{"compound": "orthorhombic CoCrAs2", "space_group": "Pmn2_1, #31", "method": "r2SCAN+SOC", "spin magnetization [T]": 0.65}